Task: estimate the r²SCAN result for EuRhSi (#109).
Answer: cell volume (Z = 4) 251.3 Å³

Q: What does r2SCAN+U give for SrBiCdFeO6 (#146)?
A: The cell volume V (hexagonal axes) is 386.4 Å³ and the number of formula units Z is 3.

Task: estimate the PBEsol result for In4Se3S (Pm).
Answer: unit-cell volume (8 atoms) 199.7 Å³ and volume per atom 24.97 Å³

Task: estimate the r2SCAN+rVV10 result for MgZn2In4Al3SnSbN12 (P1).
Answer: volume of the unit cell 314.2 Å³ and number of atoms in the cell 24

Q: What does r2SCAN+rVV10 give for In2ZrI6 (#148)?
A: The volume of the unit cell (hexagonal axes) is 1080 Å³ and the number of formula units Z is 3.

Q: What does HSE06 give for Au2GeSSe2 (Cmc21) (remark: doubtful: it relaxed to a cell whose proportions differ from the given one's by over 8%)?
A: The unit cell volume is 731.9 Å³ and the number of formula units Z is 4.

Task: estimate the optB88-vdW result for CsRbNaYCl6 (#216).
Answer: unit-cell volume 1210 Å³ and number of formula units Z 4

Q: What does HSE06 give for CaLa2SnO6 (#148)?
A: The unit cell volume (hexagonal axes) is 435.3 Å³ and the number of formula units Z is 3.

Task: estimate the optB88-vdW result for ZrNi4Zn2Ge (#123).
Answer: volume of the unit cell 105.0 Å³ and number of atoms in the cell 8

Task: estimate the r2SCAN+rVV10 result for La8PtAs3Te4 (#166).
Answer: cell volume V (hexagonal axes) 1512 Å³ and number of formula units Z 3

Task: estimate the HSE06+D3 result for K7AsS2 (#72).
Answer: volume of the unit cell (Z = 8) 2481 Å³

Task: estimate the r2SCAN+rVV10 result for K5CuAs2 (#194).
Answer: unit cell volume 521.3 Å³, number of atoms in the cell 16 and volume per atom 32.58 Å³

Task: estimate the r²SCAN result for NpMoO4(OH)2 (#2).
Answer: unit cell volume 112.0 Å³, number of formula units Z 1 and volume per atom 11.20 Å³

Q: What does PBEsol give for SrLi2PtPb (#107)?
A: The unit cell volume (Z = 2) is 224.6 Å³.

Q: What does PBEsol give for In2NiCu (#123)?
A: The unit cell volume is 62.35 Å³ and the number of formula units Z is 1.

Q: What does r²SCAN give for MnFe (Pm-3m)?
A: The unit-cell volume (Z = 1) is 25.32 Å³.

Q: What does r²SCAN give for Cu3In (#59)?
A: The volume of the unit cell (8 atoms) is 110.5 Å³ and the volume per atom is 13.81 Å³.

Q: What does r2SCAN+rVV10 give for Sc4O4SeS (#59)?
A: The conventional cell volume (20 atoms) is 276.2 Å³.

Task: estimate the r²SCAN result for CdGeN2 (Pna21).
Answer: unit-cell volume 209.9 Å³, number of atoms in the cell 16 and volume per atom 13.12 Å³

Q: What does HSE06+D3 give for PbS2 (P63mc)?
A: The conventional cell volume (6 atoms) is 137.2 Å³.

Task: estimate the r²SCAN result for Sc3NiCu2 (Cmmm).
Answer: volume of the conventional unit cell (12 atoms) 197.9 Å³

Q: What does r²SCAN give for BaCo2In9 (#191)?
A: The cell volume V (12 atoms) is 281.9 Å³.

Q: What does r2SCAN+rVV10 give for Ta2HS (P4/nmm)?
A: The unit cell volume is 103.8 Å³ and the number of atoms in the cell is 8.

Q: What does PET-OMAD-S (machine-learned potential) give for Zn2SeTe (R-3m)?
A: The conventional cell volume (hexagonal axes, 12 atoms) is 245.3 Å³.